DFT results

With DFT-r2SCAN, we obtain for TaCoIrPt (Pmmm) a plasma frequency of 3.19 eV, an RMS Fermi velocity of 4.33 ×10⁵ m/s, a resistivity–mean free path product (ρλ) of 26.6 ×10⁻¹⁶ Ω m², a min. plasma freq. of 2.17 eV, a plasma frequency along the direction where it is highest of 3.68 eV and a ρ0λ along the best axis of 20.1 ×10⁻¹⁶ Ω m².
Calculations on Ba2Zn2P3 (C2/m) with r²SCAN+rVV10 yield a C46 of -4.8 GPa.
With DFT-PBEsol, we obtain for MnReIr8 (P4/m) (spins parallel) a net spin moment of 0.23 μB/atom.
Calculations on Ga2Al4P5As (Cm) (+1% biaxial strain in the (001) plane) with DFT-PBEsol yield an effective mass of electrons of 0.34 m0.
With DFT-PBEsol, we obtain for NdPd2Sn2 (I4/mmm) a unit-cell parameter c of 10.77 Å, a crystal density of 8.899 g/cc, a mean NN distance of 2.792 Å, a distance from neodymium to the closest atom in its first coordination shell of 3.498 Å and a largest Nd–ligand distance in the first coordination shell of 3.521 Å.
With r²SCAN shifted to the HSE06 gap, we obtain for LiCa2NS (P4/mmm) a no(589 nm) of 2.51 and a nc(589 nm) of 2.21.
With DFT-HSE06, we obtain for a Ca monovacancy (V_Ca) in K2NiF4-type Ca2GeO4 a (2+/+) level relative to the valence band maximum of 0.28 eV and a (2+/+) level's depth below the conduction band minimum of 4.81 eV.
With DFT-r2SCAN, we obtain for FeRh2Ir9 (P4/mmm) a total DOS at the Fermi energy calculated with SOC of 0.87 per eV per atom and an atomization energy per atom with SOC of 6.10 eV per atom.